## Y$_3$RuO$_7$ [Amm2]
r2SCAN shifted to the HSE06 gap results
static index of refraction (electronic only): 2.26
ε$_{inf}$: 5.10
589 nm refractive index: 2.41
birefringence Δn at long wavelengths: 0.012
Δn at 589 nm: 0.041
energy at which direct absorption first reaches 1 per micrometre: 2.54 eV

## KSc(SO$_4$)$_2$ [P-3m1]
r2SCAN shifted to the HSE06 gap results
static index of refraction (electronic only): 1.58
ε$_{inf}$: 2.49
589 nm refractive index: 1.59
birefringence Δn at long wavelengths: 0.011
Δn at 589 nm: 0.011
Abbe number: 56
measured: KSc(SO4)2 (phase not stated): refractive index = 1.528 (single crystal, at 589 nm, in the basal plane, crystals regarded as uniaxial positive)

## Na2Tl3AgCl6 [C2/m]
r2SCAN+rVV10 shifted to the HSE06 gap results
static index of refraction (electronic only): 1.97
ε$_{inf}$: 3.89
589 nm refractive index: 2.04
birefringence Δn at long wavelengths: 0.057
Δn at 589 nm: 0.067
Abbe number: 20

## PbBiS$_2$F [P4/nmm]
r2SCAN+rVV10 shifted to the HSE06 gap results
static index of refraction (electronic only): 3.45
ε$_{inf}$: 11.9
589 nm refractive index: 4.59
birefringence Δn at long wavelengths: 0.879
Δn at 589 nm: 1.770
energy at which direct absorption first reaches 1 per micrometre: 1.47 eV

## Ba$_2$MnZrSe$_5$ [Cmc2$_1$]
r2SCAN+rVV10 shifted to the HSE06 gap results
static index of refraction (electronic only): 2.64
ε$_{inf}$: 6.99
589 nm refractive index: 3.07
birefringence Δn at long wavelengths: 0.192
Δn at 589 nm: 0.353
energy at which direct absorption first reaches 1 per micrometre: 1.63 eV

## CaAtBr [C2/m]
r2SCAN+rVV10 shifted to the HSE06 gap results
static index of refraction (electronic only): 1.94
ε$_{inf}$: 3.77
589 nm refractive index: 2.00
birefringence Δn at long wavelengths: 0.026
Δn at 589 nm: 0.032
Abbe number: 22

## BaMg$_2$Hf$_2$O$_7$ [I4/mmm]
r2SCAN shifted to the HSE06 gap results
static index of refraction (electronic only): 1.92
ε$_{inf}$: 3.70
589 nm refractive index: 1.95
birefringence Δn at long wavelengths: 0.016
Δn at 589 nm: 0.019
Abbe number: 46

## C$_{14}$H$_{18}$N$_6$ [P-1]
r2SCAN+rVV10 shifted to the HSE06 gap results
static index of refraction (electronic only): 1.74
ε$_{inf}$: 3.03
589 nm refractive index: 1.77
birefringence Δn at long wavelengths: 0.332
Δn at 589 nm: 0.364
Abbe number: 42

## YInO3 [Pnma]
r2SCAN shifted to the HSE06 gap results
static index of refraction (electronic only): 1.99
ε$_{inf}$: 3.95
589 nm refractive index: 2.02
birefringence Δn at long wavelengths: 0.039
Δn at 589 nm: 0.040
Abbe number: 38

## NaNbOBr$_4$ [C2]
r2SCAN+rVV10 shifted to the HSE06 gap results
static index of refraction (electronic only): 2.18
ε$_{inf}$: 4.75
589 nm refractive index: 2.39
birefringence Δn at long wavelengths: 0.273
Δn at 589 nm: 0.458
energy at which direct absorption first reaches 1 per micrometre: 2.67 eV

## NaPbLaBr$_6$ [P-31c]
r2SCAN+rVV10 shifted to the HSE06 gap results
static index of refraction (electronic only): 1.94
ε$_{inf}$: 3.77
589 nm refractive index: 2.00
birefringence Δn at long wavelengths: 0.024
Δn at 589 nm: 0.024
Abbe number: 20

## KSr$_2$AtO$_6$ [R-3]
r2SCAN shifted to the HSE06 gap results
static index of refraction (electronic only): 1.83
ε$_{inf}$: 3.36
589 nm refractive index: 1.88
birefringence Δn at long wavelengths: 0.014
Δn at 589 nm: 0.017
Abbe number: 24

## Sr3GeAs4 [Pnma]
r2SCAN+rVV10 shifted to the HSE06 gap results
static index of refraction (electronic only): 3.50
ε$_{inf}$: 12.3
589 nm refractive index: 4.02
birefringence Δn at long wavelengths: 0.653
Δn at 589 nm: 0.550
energy at which direct absorption first reaches 1 per micrometre: 1.23 eV

## Cs$_2$Cr$_4$O$_{13}$ [P2$_1$/c]
r2SCAN shifted to the HSE06 gap results
static index of refraction (electronic only): 1.94
ε$_{inf}$: 3.76
589 nm refractive index: 2.02
birefringence Δn at long wavelengths: 0.045
Δn at 589 nm: 0.048
Abbe number: 16

## CsHg$_2$VBr$_8$ [P-1]
r2SCAN+rVV10 shifted to the HSE06 gap results
static index of refraction (electronic only): 1.96
ε$_{inf}$: 3.84
589 nm refractive index: 2.03
birefringence Δn at long wavelengths: 0.165
Δn at 589 nm: 0.194
energy at which direct absorption first reaches 1 per micrometre: 3.30 eV

## InAl$_2$Cl$_8$ [C2/m]
r2SCAN+rVV10 shifted to the HSE06 gap results
static index of refraction (electronic only): 1.87
ε$_{inf}$: 3.51
589 nm refractive index: 1.76
birefringence Δn at long wavelengths: 0.185
Δn at 589 nm: 0.083
energy at which direct absorption first reaches 1 per micrometre: 1.21 eV

## Cd4BeS5 [I-4]
r2SCAN shifted to the HSE06 gap results
static index of refraction (electronic only): 2.30
ε$_{inf}$: 5.28
589 nm refractive index: 2.43
birefringence Δn at long wavelengths: 0.008
Δn at 589 nm: 0.009
energy at which direct absorption first reaches 1 per micrometre: 2.62 eV

## C$_8$H$_{18}$N$_{10}$S$_2$ [P-1]
r2SCAN+rVV10 shifted to the HSE06 gap results
static index of refraction (electronic only): 1.79
ε$_{inf}$: 3.22
589 nm refractive index: 1.86
birefringence Δn at long wavelengths: 0.412
Δn at 589 nm: 0.530
energy at which direct absorption first reaches 1 per micrometre: 3.34 eV

## Sr(NO3)2 [Fdd2]
r2SCAN shifted to the HSE06 gap results
static index of refraction (electronic only): 1.62
ε$_{inf}$: 2.64
589 nm refractive index: 1.65
birefringence Δn at long wavelengths: 0.193
Δn at 589 nm: 0.206
Abbe number: 40
measured: Sr(NO3)2 (Pa-3): electronic permittivity = 2.46; Sr(NO3)2 (cubic, Pa-3): refractive index = 1.5878 (at 589 nm)

## disodium tellurite (Na$_2$TeO$_3$) [P2$_1$/c]
r2SCAN shifted to the HSE06 gap results
static index of refraction (electronic only): 1.86
ε$_{inf}$: 3.45
589 nm refractive index: 1.91
birefringence Δn at long wavelengths: 0.134
Δn at 589 nm: 0.151
Abbe number: 24

## C$_{12}$H$_{14}$BiBr$_5$N$_2$ [P2$_1$/c]
r2SCAN+rVV10 shifted to the HSE06 gap results
static index of refraction (electronic only): 2.00
ε$_{inf}$: 3.99
589 nm refractive index: 2.18
birefringence Δn at long wavelengths: 0.224
Δn at 589 nm: 0.373
energy at which direct absorption first reaches 1 per micrometre: 2.49 eV

## SbClF8 [P-1]
r2SCAN+rVV10 shifted to the HSE06 gap results
static index of refraction (electronic only): 1.53
ε$_{inf}$: 2.35
589 nm refractive index: 1.55
birefringence Δn at long wavelengths: 0.184
Δn at 589 nm: 0.196
Abbe number: 51

## Cs$_2$RbIrBr$_6$ [Fm-3m]
r2SCAN+rVV10 shifted to the HSE06 gap results
static index of refraction (electronic only): 1.84
ε$_{inf}$: 3.39
589 nm refractive index: 1.89
Abbe number: 25
energy at which direct absorption first reaches 1 per micrometre: 3.74 eV
theoretical excess of the optical onset over the energy gap: 0.58 eV

## Li4TlF7 [F-43m]
r2SCAN shifted to the HSE06 gap results
static index of refraction (electronic only): 1.41
ε$_{inf}$: 1.99
589 nm refractive index: 1.42
Abbe number: 56
energy at which direct absorption first reaches 1 per micrometre: 6.33 eV
theoretical excess of the optical onset over the energy gap: 0.52 eV